Calculated properties

PBEsol predicts that ZrW3 in Immm has a conventional cell volume of 134.3 Å³, a number of formula units Z of 2 and a volume per atom of 16.79 Å³.

r2SCAN+D3(BJ) gives SnPt2SSe5 in Cm a unit cell volume (18 atoms) of 407.9 Å³.

r²SCAN gives BaCaHf2O6 in I4mm a cell volume of 285.2 Å³ and a number of formula units Z of 2.

r²SCAN gives YSc3Ge in I4/mmm a unit-cell volume of 478.0 Å³ and a number of formula units Z of 4.